CsCoOsP2 (I-4m2) by r²SCAN → abs. cross section per particle volume (small sphere in water, 400–700 nm) 16 μm²/μm³, abs. cross section per particle volume (small sphere in water, 700–1350 nm) 3.7 μm²/μm³
Bi4AuTe7 (P-3m1) by r²SCAN+rVV10 → abs. cross section per particle volume (small sphere in water, 400–700 nm) 6.7 μm²/μm³, abs. cross section per particle volume (small sphere in water, 700–1350 nm) 1.8 μm²/μm³
Ti5NbC3 (C2/m) by r²SCAN → abs. cross section per particle volume (small sphere in water, 400–700 nm) 13 μm²/μm³, abs. cross section per particle volume (small sphere in water, 700–1350 nm) 6.6 μm²/μm³
La5In4Sn (P4/mmm) by r²SCAN → abs. cross section per particle volume (small sphere in water, 400–700 nm) 18 μm²/μm³, abs. cross section per particle volume (small sphere in water, 700–1350 nm) 4.5 μm²/μm³
PdPtAg2 (R3m) by r²SCAN → abs. cross section per particle volume (small sphere in water, 400–700 nm) 21 μm²/μm³, abs. cross section per particle volume (small sphere in water, 700–1350 nm) 4.7 μm²/μm³
CaCu4P3 (P4/mmm) by r²SCAN → abs. cross section per particle volume (small sphere in water, 400–700 nm) 9.2 μm²/μm³, abs. cross section per particle volume (small sphere in water, 700–1350 nm) 13 μm²/μm³
YZr2In (P4/mmm) by r²SCAN → abs. cross section per particle volume (small sphere in water, 400–700 nm) 19 μm²/μm³, abs. cross section per particle volume (small sphere in water, 700–1350 nm) 4.0 μm²/μm³
YMg11 (I41/amd) by r²SCAN → abs. cross section per particle volume (small sphere in water, 400–700 nm) 8.8 μm²/μm³, abs. cross section per particle volume (small sphere in water, 700–1350 nm) 2.1 μm²/μm³
Sr2GaBi4 (I4/mmm) by r²SCAN+rVV10 → abs. cross section per particle volume (small sphere in water, 400–700 nm) 18 μm²/μm³, abs. cross section per particle volume (small sphere in water, 700–1350 nm) 2.9 μm²/μm³
La2Au2In (P4/mbm) by r²SCAN → abs. cross section per particle volume (small sphere in water, 400–700 nm) 21 μm²/μm³, abs. cross section per particle volume (small sphere in water, 700–1350 nm) 5.9 μm²/μm³
Mg8In3Sn2 (Cmmm) by r²SCAN → abs. cross section per particle volume (small sphere in water, 400–700 nm) 8.0 μm²/μm³, abs. cross section per particle volume (small sphere in water, 700–1350 nm) 3.5 μm²/μm³
YRhBi (P-62m) by r²SCAN → abs. cross section per particle volume (small sphere in water, 400–700 nm) 11 μm²/μm³, abs. cross section per particle volume (small sphere in water, 700–1350 nm) 4.7 μm²/μm³
La6SiSb2Se3 (C2/m) by r²SCAN+rVV10 → abs. cross section per particle volume (small sphere in water, 400–700 nm) 12 μm²/μm³, abs. cross section per particle volume (small sphere in water, 700–1350 nm) 9.2 μm²/μm³
La2PdAl3 (R-3m) by r²SCAN → abs. cross section per particle volume (small sphere in water, 400–700 nm) 16 μm²/μm³, abs. cross section per particle volume (small sphere in water, 700–1350 nm) 3.9 μm²/μm³
Ti4Ru5In (P4/mmm) by r²SCAN → abs. cross section per particle volume (small sphere in water, 400–700 nm) 6.9 μm²/μm³, abs. cross section per particle volume (small sphere in water, 700–1350 nm) 2.0 μm²/μm³
Ca3GaAl (Cmcm) by r²SCAN → abs. cross section per particle volume (small sphere in water, 400–700 nm) 31 μm²/μm³, abs. cross section per particle volume (small sphere in water, 700–1350 nm) 6.5 μm²/μm³
LaYZnIn (F-43m) by r²SCAN → abs. cross section per particle volume (small sphere in water, 400–700 nm) 15 μm²/μm³, abs. cross section per particle volume (small sphere in water, 700–1350 nm) 4.4 μm²/μm³
Mg5RhAg4 (P4/mmm) by r²SCAN → abs. cross section per particle volume (small sphere in water, 400–700 nm) 19 μm²/μm³, abs. cross section per particle volume (small sphere in water, 700–1350 nm) 2.8 μm²/μm³
Mg3Cu (Pnma) by r²SCAN → abs. cross section per particle volume (small sphere in water, 400–700 nm) 9.2 μm²/μm³, abs. cross section per particle volume (small sphere in water, 700–1350 nm) 1.6 μm²/μm³
GdPd2Al3 (P6/mmm) by r²SCAN → abs. cross section per particle volume (small sphere in water, 400–700 nm) 20 μm²/μm³, abs. cross section per particle volume (small sphere in water, 700–1350 nm) 8.4 μm²/μm³
Y2Cu2P3 (C2/m) by r²SCAN → abs. cross section per particle volume (small sphere in water, 400–700 nm) 12 μm²/μm³, abs. cross section per particle volume (small sphere in water, 700–1350 nm) 3.6 μm²/μm³
Ni7Ir (Fm-3m) by r²SCAN → abs. cross section per particle volume (small sphere in water, 400–700 nm) 11 μm²/μm³, abs. cross section per particle volume (small sphere in water, 700–1350 nm) 3.2 μm²/μm³
Y2Pd2Sn (Immm) by r²SCAN → abs. cross section per particle volume (small sphere in water, 400–700 nm) 21 μm²/μm³, abs. cross section per particle volume (small sphere in water, 700–1350 nm) 4.7 μm²/μm³
SrMg2Pt2 (I4/mmm) by r²SCAN → abs. cross section per particle volume (small sphere in water, 400–700 nm) 20 μm²/μm³, abs. cross section per particle volume (small sphere in water, 700–1350 nm) 8.0 μm²/μm³
Ag4Au7Al (P-3m1) by r²SCAN → abs. cross section per particle volume (small sphere in water, 400–700 nm) 31 μm²/μm³, abs. cross section per particle volume (small sphere in water, 700–1350 nm) 1.7 μm²/μm³
MgCuGa2 (R3m) by r²SCAN → abs. cross section per particle volume (small sphere in water, 400–700 nm) 13 μm²/μm³, abs. cross section per particle volume (small sphere in water, 700–1350 nm) 4.2 μm²/μm³
MnGa4 (Im-3m) by r²SCAN → abs. cross section per particle volume (small sphere in water, 400–700 nm) 7.1 μm²/μm³, abs. cross section per particle volume (small sphere in water, 700–1350 nm) 4.2 μm²/μm³
La3Ga2Ge3 (I4cm) by r²SCAN → abs. cross section per particle volume (small sphere in water, 400–700 nm) 13 μm²/μm³, abs. cross section per particle volume (small sphere in water, 700–1350 nm) 4.6 μm²/μm³
EuAmZrTiO6 (F-43m) by r²SCAN+U → abs. cross section per particle volume (small sphere in water, 400–700 nm) 4.1 μm²/μm³, abs. cross section per particle volume (small sphere in water, 700–1350 nm) 8.6 μm²/μm³
CrMn3Co4 (I4/mmm) by r²SCAN → abs. cross section per particle volume (small sphere in water, 400–700 nm) 12 μm²/μm³, abs. cross section per particle volume (small sphere in water, 700–1350 nm) 3.2 μm²/μm³
Co4ZnGa5 (P4/mmm) by r²SCAN → abs. cross section per particle volume (small sphere in water, 400–700 nm) 14 μm²/μm³, abs. cross section per particle volume (small sphere in water, 700–1350 nm) 5.0 μm²/μm³
LaScSi4 (Pbam) by r²SCAN → abs. cross section per particle volume (small sphere in water, 400–700 nm) 16 μm²/μm³, abs. cross section per particle volume (small sphere in water, 700–1350 nm) 4.2 μm²/μm³